Task: estimate the LDA (VWN) result for Sn2MoS2Se4 [P-3m1].
Answer: net moment per formula unit 0.00 μB

Q: What does r2SCAN+rVV10 give for CuNbSiSb [No. 63]?
A: The magnetic moment is 0.00 μB per formula unit.